a-Se56Sb31As13 by r2SCAN+rVV10 (remark: a learned potential made the glass; this method failed its lab check; its conductivities tend to be low) => Allen–Feldman (AF) thermal conductivity at room temperature 0.163 W/(m K), heat diffusivity at room temperature 0.123 mm²/s
Ba3(PSe4)(PO4) [P-1] by r2SCAN meta-GGA => optical dielectric constant 4.39, lattice contribution to the static dielectric constant 7.94, refr. index 2.09, n_max − n_min 0.123, optical reflectivity at photon energies below E_g 0.125, α_e 38.1 Å³ per formula unit
SrLa3Co [Cmmm] by r2SCAN meta-GGA => electric field gradient (EFG) V_zz at strontium nuclei -1.97 ×10²¹ V/m², asymmetry parameter of the electric field gradient at Sr 0.21, Sr quadrupolar coupling constant C_Q (absolute value) 14.5 MHz, highest zero-field quadrupole resonance frequency of the Sr nuclei 2.41 MHz, electric field gradient (EFG) V_zz at cobalt nuclei 2.15 ×10²¹ V/m², asymmetry parameter of the electric field gradient at Co 0.72
Cs3RbMn2I8 [P-3m1] by r2SCAN+U+rVV10 => iodine 5p occupation number per atom 5.7, occupied I 5p band centre relative to the VBM -1.15 eV
C30H18CuN2O8Re2S10 [P-1] by r2SCAN+rVV10 => mean atomic volume 12.3 A^3/atom
NdGaO3 [Pnma] by revPBE+D3 => formation energy per atom -2.64 eV atom⁻¹
SrAu12 [I4/mmm] by r2SCAN meta-GGA => mean imaginary dielectric constant ε₂ due to interband transitions at wavelengths of 800 to 2500 nm 43
Ag2PbSeTe2 [Cmc21] by r2SCAN meta-GGA => ρ 6.400 g/cm³, average nearest-neighbor distance ⟨d_NN⟩ 2.713 Å, unit cell dimension a 13.72 Å, lattice parameter b 7.713 Å, unit-cell edge length c 7.428 Å, mean distance d_avg of the 4 nearest atoms from the Pb site 2.830 Å